First-principles data

calcite (calcium carbonate), (0001) in-plane biaxial strain of +0.8% by PBEsol (remark: doubtful) -> basal-plane (⊥ c) lattice thermal conductivity at T = 300 K 3.199 W m⁻¹ K⁻¹; vs lab value: unstrained CaCO3 (R-3c): thermal conductivity = 4.64 W/(m K) (in the basal plane, 273 K)